[r2SCAN meta-GGA] monoclinic Ag3Ca6N in P2_1/c, monoclinic: unit-cell volume (Z = 2) = 538.8 Å³, volume per atom = 26.94 Å³
[DFT (PBEsol)] tetragonal TaLuO4 in I-4m2, tetragonal: unit-cell volume = 170.3 Å³, number of formula units Z = 2
[DFT (PBE)] tetragonal NiPd2IrGe2 in P-4m2, tetragonal: unit-cell volume = 89.36 Å³, number of formula units Z = 1
[r2SCAN+rVV10] monoclinic C5H5BrCuIN2 in P2_1/c, monoclinic: unit-cell volume = 763.8 Å³, number of atoms in the cell = 60
[r2SCAN+U] monoclinic MoCrO4 in Pc, monoclinic: unit-cell volume = 126.1 Å³, number of formula units Z = 2, volume per atom = 10.51 Å³
[HISS] monoclinic SnAgFrCl4F2 in C2, monoclinic: unit-cell volume = 544.3 Å³, number of atoms in the cell = 18
[PET-MAD-S 1.6 (machine-learned potential)] monoclinic Hf2S3O in P2_1, monoclinic: unit-cell volume (Z = 2) = 225.1 Å³
[DFT (PBE)] orthorhombic TiSnPb2O6 in Pmm2, orthorhombic: unit-cell volume = 138.4 Å³, number of atoms in the cell = 10
[DFT-LDA] anti-La2O3-type Mg3Sb2: unit-cell volume (Z = 1) = 126.7 Å³, volume per atom = 25.35 Å³
[r2SCAN+rVV10] monoclinic HfTl2Se3 in P2_1/m, monoclinic: unit-cell volume = 333.1 Å³, number of formula units Z = 2, volume per atom = 27.76 Å³
[r2SCAN meta-GGA] monoclinic CuCs4Sb3 in P2_1, monoclinic: unit-cell volume (Z = 2) = 728.5 Å³
[r2SCANh] cubic PtSiS in P2_13, cubic: unit-cell volume (12 atoms) = 194.0 Å³
[DFT (PBEsol)] rhombohedral In2CdGeO6 in R-3, rhombohedral: unit-cell volume (hexagonal axes) = 363.3 Å³, number of atoms in the cell = 30
[r2SCAN meta-GGA] orthorhombic Ga3Ni4Y2 in Cmce, orthorhombic: unit-cell volume (Z = 4) = 557.3 Å³
[r2SCAN+U] tetragonal VCs2P4O13 in I4mm, tetragonal: unit-cell volume = 701.6 Å³, number of atoms in the cell = 40
[SevenNet-l3i5 (machine-learned potential)] rhombohedral TiYO3 in R3c, rhombohedral: unit-cell volume (hexagonal axes, Z = 6) = 366.7 Å³